Simulation summary

Calculations on LaSc₅N₆ (P-3m1) with BEEF-vdW yield a density of states within about 0.4 eV of the Fermi level of 0.065 states/eV per atom.